Crystal  Method  Result
O3c vacancy with one Sc neighbor in HfO2 under Δμ(O) = −1 eV  VASP (HSE06 single points, Freysoldt)  depth of the first electron 1.75 eV; relaxation energy of the first electron 1.19 eV; correlation energy U 0.645 eV; binding energy 0.917 eV
O3c vacancy with one Sr neighbor in ZrO2 under Δμ(O) = −2 eV  HSE  depth of the first electron 1.30 eV; relaxation energy of the first electron 0.960 eV; binding energy 1.53 eV